First-principles data

CsI<sub>3</sub>Cl<sub>2</sub> (#38)
functional: r2SCAN with spin-orbit coupling
valley splitting at the valence band maximum (r2SCAN): 201 meV